Computed values

## ThCr2Si2-type Co₂ScSi₂
PET-OMAD-S (machine-learned potential) results
unit cell volume: 132.3 Å³
number of atoms in the cell: 10

## ZnSiN₂ in R3m
PBE results
conventional cell volume (hexagonal axes, Z = 3): 129.4 Å³
volume per atom: 10.78 Å³

## NaSbCl₂I₂ in P3m1
PBE+D3(BJ) results
volume of the conventional unit cell: 184.2 Å³
number of formula units Z: 1

## Li₃GaF₆ in C2/m
r²SCAN results
unit cell volume (Z = 2): 198.0 Å³

## Co₂FeAl in Fm3̄m
PBEsol results
unit cell volume: 177.8 Å³
number of formula units Z: 4

## BaCa2LaNi in P4/mmm
optB86b-vdW results
volume of the unit cell: 179.1 Å³
number of formula units Z: 1

## SiC in P6̄m2
PET-MAD-S 1.6 (machine-learned potential) results
volume of the unit cell (Z = 1): 17.31 Å³

## ordered Hf₀.₈Zr₀.₂C in I4/m
PET-OMat-S (machine-learned potential) results
volume of the conventional unit cell (20 atoms): 252.7 Å³

## HgF2 in Fm-3m
PET-MAD-S 1.6 (machine-learned potential) results
conventional cell volume: 170.9 Å³
number of atoms in the cell: 12
volume per atom: 14.24 Å³

## ScB7N8 in Cmm2
PBE+D3(BJ) results
unit cell volume: 301.5 Å³
number of atoms in the cell: 32
volume per atom: 9.422 Å³

## ordered Rb₀.₂₅K₀.₇₅Bi₂ in P4̄m2
PET-MAD-S 1.6 (machine-learned potential) results
volume of the conventional unit cell: 435.0 Å³
number of atoms in the cell: 12

## double perovskite BaNdMn₂O₆
PBEsol results
cell volume: 113.9 Å³
number of atoms in the cell: 10
volume per atom: 11.39 Å³